LiGaO2 [R3m] by DFT (PBEsol) -> conventional cell volume (hexagonal axes) 129.8 Å³, number of atoms in the cell 12, volume per atom 10.82 Å³
Ba2HfZrO6 [Fm-3m] by PET-OMat-S (machine-learned potential) -> conventional cell volume 600.3 Å³, number of atoms in the cell 40, volume per atom 15.01 Å³